r2SCAN meta-GGA gives CoI3 (C2/m) a calculated E_gap of 0.79 eV. HSE06 hybrid DFT predicts that K4ICl3 (Cmmm) has a calculated E_gap of 5.23 eV. r2SCANh predicts that RbNaLaTaO5 (P4/nmm) has a calculated E_gap of 5.00 eV. PBEsol+U gives SrTiPb2O6 (F-43m) a calculated E_gap of 1.75 eV. PBEsol+DMFT gives MoGe2 (P6_222) (on the lattice of TaGe2) a calculated E_gap of 0.00 eV. Experiment gives unstrained MoGe2 (phase not stated) a band gap of 0 eV (metallic, no gap). r2SCAN+rVV10 gives C4H2N2O4 (P2_12_12_1) a calculated E_gap of 1.89 eV. HISS gives Sn7Se5Te2 (R-3m) (+2.25% shear strain between [11-20] and [0001]) a calculated E_gap of 0.00 eV. HISS gives TiV2SnS8 (P2/m) a calculated E_gap of 0.00 eV.